DFT results

* rhombohedral Ba2LaTaO6 (R-3), uniaxial strain ε = -0.75% along [1-100]: GW (G0W0@PBE) (remark: doubtful: the cells may differ in a second way, such as a distortion that only some of them made, so their differences needn't come from the stated change) calculated band gap 4.97 eV
* monoclinic Li3BC2 (Cm): vdW-DF-cx energy of formation -0.17 eV per atom
* monoclinic Fe3Pd6Pt (P21/m): r²SCAN mean Bader charge (Fe) 0.79 e, mean Bader charge (Pd) -0.33 e, mean Bader charge (Pt) -0.39 e
* monoclinic La6Ge3TeS2 (C2/m): r²SCAN+rVV10 field gradient Vzz (Te) -4.35 ×10²¹ V/m², field gradient's asymmetry (Te) 0.59, field gradient Vzz (S) -1.08 ×10²¹ V/m², field gradient's asymmetry (S) 0.49, quadrupole coupling size (S) 1.80 MHz, highest NQR line (S) 0.937 MHz
* monoclinic Sr3Ir2C (C2/c): r²SCAN mean interband ε2 from 800 to 2500 nm 17
* thorianite (ThO2): r²SCAN mean Bader basin volume (Th) 17.2 Å³, mean Bader basin volume (O) 13.4 Å³
* C2N2O6S2 (C2/c), at 6 GPa: HISS calculated smallest direct gap 6.003 eV
* Zn2Ge3O8, (100)-oriented film, ≈10-Å-thick layer with the outermost Zn substituted by Cd, indices in the ordered crystal's lattice basis: HSE12s electron affinity 2.28 eV
* orthorhombic RbGeB3O7 (Pna21): r²SCAN shifted to the HSE06 gap onset of direct absorption at 1 per μm 7.32 eV, calculated onset above band gap 0.62 eV, onset of direct absorption at 10 per μm 7.97 eV, direct absorption at 589 nm 0.00 per μm, efficiency of an ideal solar cell 0.5 μm thick by direct absorption 0.0 %
* orthorhombic Ru5PtAl6 (Immm): r²SCAN mean interband ε2 from 800 to 2500 nm 11
* tetragonal Hg3Cd3In (I4mm): r²SCAN root-mean-square Fermi velocity 12.71 10⁵ m/s
* orthorhombic SrLaCuTe3 (Cmcm), Mg substituting for Cu, 1 out of 6: HSE (remark: doubtful: it includes the strain energy of another functional's geometry) substitution energy -0.07 eV
* CuAu(101) on TiSi2(111) (C54 structure): r²SCAN+rVV10 work of separation 2.38 J/m², work of adhesion (at most twice the metal's surface energy) 2.38 J/m², contact angle 46 degrees, spacing 1.47 Å
* Ba5Sb4 (Cmce): r²SCAN + spin-orbit coupling (remark: The undoped crystal's own electrons and holes change the coefficient by 10 μV/K or more up to 10¹⁹ per cm³ at 600 K and up to 10²⁰ at 900 K, and the second set's often at heavier doping and lower temperature too. Those values hang on the gap, and on giving electrons and holes the same relaxation time. r2SCAN usually makes a gap too narrow. HSE06 gives these bands a gap of 0.69 eV) undoped Seebeck coefficient (a, 300 K) 312 μV/K, undoped Seebeck coefficient (a, 600 K) 191 μV/K, undoped Seebeck coefficient (a, 900 K) 189 μV/K, undoped Seebeck coefficient (b, 300 K) 240 μV/K, undoped Seebeck coefficient (b, 600 K) 75 μV/K, undoped Seebeck coefficient (b, 900 K) 1 μV/K
* monoclinic Sr2ThZrN4 (P2/m): HSE calculated band gap 1.02 eV
* ZrNbAg2Ge4 (P4mm): r²SCAN mean interband ε2 from 800 to 2500 nm 35
* trigonal BiZrIrO6 (P-31c): r²SCAN calculated band gap with spin-orbit coupling 0.00 eV
* monoclinic Cs2KSb2 (C2/c): HSE calculated band gap 0.31 eV
* Pt5B2 (C2/c): r²SCAN density 18.2 g/cm³
* trigonal CrCdInF6 (P312): GGA-PBEsol (remark: doubtful: two programs disagree under PBEsol) hole mass (harmonic mean over directions) 2.276 m_e, largest spin moment on one atom 2.509 μB
* monoclinic Cu2In2Se3S (C2), S vacancy defect, in the growth limit that most favours this defect: r²SCAN with HSE06 band edges (remark: further charges may be stable) formation energy with Fermi level at valence band top (charge 0) 1.22 eV
* tetragonal Al3B2Sb5 (I-4m2), -4.5% biaxial strain parallel to (001): GGA-PBEsol mean in-plane stress, positive in tension -5.845 GPa
* Hg2Ta2O7 (Fd-3m): HSE calculated least direct gap 2.68 eV, calculated band gap with spin-orbit coupling 1.99 eV, calculated least direct gap with spin-orbit coupling 2.57 eV [experiment: band gap = 1.8 eV]
* triclinic Ba2MnAlN3 (P-1): r²SCAN calculated least direct gap 0.83 eV